{"compound": "Pd2P3S", "space_group": "C2/c", "system": "(100)-oriented surface", "method": "r2SCAN+rVV10", "surface energy per unit area [J/m2]": 0.2}
{"compound": "NdB3O6", "space_group": "C2/c", "system": "(100) surface, 7.9 Å film", "method": "DFT (PBEsol)", "surface energy per unit area [J/m2]": 1.2}
{"compound": "Rb2Zn3Se4", "space_group": "Ibam", "system": "(001) surface", "method": "DFT (r2SCAN)", "surface energy per unit area [J/m2]": 0.3}
{"compound": "Zn3Te2Se", "space_group": "Cc", "system": "(101) surface", "method": "r2SCAN+rVV10", "surface energy per unit area [J/m2]": 0.5}
{"compound": "Ba2LaGaTe3Se2", "space_group": "Ima2", "system": "(010)-oriented surface", "method": "DFT (r2SCAN)", "surface energy per unit area [J/m2]": 0.4}
{"compound": "Y3Cu2", "space_group": "Cmmm", "system": "(110)-oriented surface, film 12.7 angstroms in thickness", "method": "mBEEF", "remark": "doubtful: it includes the strain energy of another functional's geometry", "surface energy per unit area [J/m2]": 1.2}
{"compound": "CaCdSi2P4", "space_group": "I-4", "system": "(121) surface", "method": "DFT (r2SCAN)", "surface energy per unit area [J/m2]": 0.8}
{"compound": "Ga2AlPSe3", "space_group": "Cm", "system": "(010)-oriented surface", "method": "r2SCAN+rVV10", "surface energy per unit area [J/m2]": 0.7}